SrW2O6 (space group C2/m) by AMSET without the carriers' screening of phonons (r2SCAN's bands fitted to HSE06's, with spin-orbit coupling) => μ_e (AMSET, 900 K) 0.0 cm²/(V s), maximum n-type power factor at 900 K (AMSET) 2.2 μW/(cm K²), AMSET thermopower at n = 10¹⁹ cm⁻³ and T = 900 K -646 uV/K, peak n-type ZT at 900 K with an assumed lattice thermal conductivity 0.19, second-best-axis μ_n at 900 K computed with AMSET 0.0 cm²/(V s), Fröhlich scattering rate for electrons in the pristine material at 900 K 1300.8 per ps
CuInHfS3 (space group Cmcm), temperature: 900, bands: hse06, carriers: electrons, doping: 19 by AMSET without the carriers' screening of phonons (r2SCAN's bands fitted to HSE06's, with spin-orbit coupling) => μ_e (AMSET, 900 K) 4 cm²/(V s), second-best-axis μ_n at 900 K computed with AMSET 1 cm²/(V s), relative contribution of polar optical phonons to electron scattering in the pure crystal at 900 K 96 %, Fröhlich scattering rate for electrons in the pristine material at 900 K 605.8 per ps, electron drift mobility μ computed using AMSET at a carrier density of 10¹⁹ cm⁻³ and 900 K 4 cm²/(V s), electron conductivity σ_n at 900 K (10¹⁹ electrons/cm³, AMSET) 6 S/cm